First-principles data

NaRhBr6 (space group R-3) by r2SCAN → calculated VBM–CBM gap 0.00 eV
AgKF$_{2}$ (space group P6$_{3}$/mmc) by GW (G0W0 from HSE06) → calculated VBM–CBM gap 5.22 eV